Task: estimate the r²SCAN and r²SCAN+rVV10 result for K₂SmP₂S₇ [No. 5].
Answer: ε(0) 8

Task: estimate the DFT-PBEsol result for BaLu₂S₄ [No. 227].
Answer: ε(0) 14

Task: estimate the DFT (r2SCAN) result for SnTa2MoSe3S3 [P-1].
Answer: ε(0) 31

Task: estimate the r²SCAN+U and HSE06 result for FeCr₂SeS₃ [No. 8].
Answer: ε(0) 14

Task: estimate the r²SCAN+D3(BJ)-ATM result for YAuO₂ [No. 166].
Answer: ε(0) 11

Task: estimate the DFT-PBEsol result for SrSnHgO₂Br₂ [No. 8].
Answer: ε(0) 17

Q: What does r²SCAN+U+rVV10 and HSE06 give for molybdenum(IV) fluoride (MoF₄) [No. 1]?
A: The ε(0) is 6.

Task: estimate the DFT (r2SCAN) result for rock-salt rubidium iodide [No. 225].
Answer: ε(0) 5
As measured, it has a static permittivity of 4.955 (300 K).

Q: What does DFT (r2SCAN) give for cubic rubidium trifluorocadmate?
A: The ε(0) is 12.

Q: What does DFT (r2SCAN) give for LiInGeO4 [Pnma]?
A: The ε(0) is 10.

Q: What does DFT (r2SCAN) give for zinc fluorotitanate (ZnTiF₆) [No. 225] (+1.5% biaxial strain in the (001) plane)?
A: The ε(0) is 9.

Q: What does r²SCAN+D3(BJ)-ATM give for BaCdBO3F [P-6] (on the lattice of BaZnBO3F)?
A: The ε(0) is 12.

Task: estimate the r²SCAN+U and HSE06 result for PbMnO(BO₃) [No. 62].
Answer: ε(0) 15

Task: estimate the DFT-PBEsol result for Fr₂RbH₃ [No. 139] (-2% biaxial strain in the (100) plane).
Answer: ε(0) 11

Task: estimate the DFT (r2SCAN) result for tetragonal KN3 [I4/mcm].
Answer: ε(0) 5
Measurements on it find a static permittivity of 6.9.

Q: What does DFT (r2SCAN) give for Lu5Y3O12 [I212121]?
A: The ε(0) is 13.